Computed values

Within r²SCAN, tetragonal Rh4Pt5 (I4/mmm, No. 139) is found to have a magnitude of the Rh spin magnetic moment with spin-orbit coupling of 0.83 μB, a magnitude of the Pt spin magnetic moment with spin-orbit coupling of 0.34 μB and a spin contribution to the total magnetic moment with SOC of 4.86 μB per formula unit.